Compound & Case & Theory & Remark & Result \\
\hline
C49-TiSi$_{2}$(131) contact to Si(111) with interstitial chlorine at the interface & 0.65×10¹⁴ per cm² & r2SCAN & another sort of site lies lower; an idealized interface; this method failed its lab check & interface segregation energy E$_{seg}$ with respect to bulk Si -2.06 eV; E$_{interface}$ − E$_{bulk}$(C49-TiSi$_{2}$) of the dopant -5.28 eV; dopant-induced shift of the electron Schottky barrier -0.19 eV \\
Sb in place of Si at the interface of C54-TiSi2(111) on Si(001) & 1.12×10¹⁴ per cm² & HSE06 & the reference site may not be converged; an idealized interface; the same calculation in r2SCAN failed its lab check & interface segregation energy E$_{seg}$ with respect to bulk Si -1.07 eV; dopant segregation energy, C54 TiSi$_{2}$ bulk to interface -1.05 eV; energy cost of moving the dopant from bulk silicon into bulk C54-phase TiSi$_{2}$ -0.02 eV \\
interstitial F at the AlAs/GaAs(001) interface & 1.56×10¹⁴ per cm² & HSE06 & - & E$_{seg}$ (relative to bulk GaAs) -0.82 eV; E$_{seg}$ (relative to bulk AlAs) -0.11 eV; impurity energy difference (AlAs bulk minus GaAs bulk) -0.71 eV \\
interfacial selenium impurity on germanium lattice sites, NiGe(101) on Ge(111) & 1.79×10¹⁴ per cm² & r2SCAN & the reference site may not be converged; an idealized interface; this method failed its lab check & interface segregation energy E$_{seg}$ with respect to bulk Ge -2.64 eV; E$_{seg}$ (relative to bulk NiGe) -1.46 eV; dopant energy difference (NiGe interior minus Ge interior) -1.18 eV \\
interfacial arsenic impurity on silicon lattice sites, TiSi(111) on Si(001) & 1.12×10¹⁴ per cm² & HSE06 & an idealized interface; the same calculation in r2SCAN failed its lab check & interface segregation energy E$_{seg}$ with respect to bulk Si -0.95 eV; E$_{seg}$ (relative to bulk TiSi) -0.63 eV; dopant energy difference (TiSi interior minus Si interior) -0.32 eV; dopant-induced shift of the electron Schottky barrier -0.02 eV \\